First-principles data

formula, symmetry, theory, effective mass of holes in the a–b plane [m_e]
HgZnPdF6, P-31c, r²SCAN, 10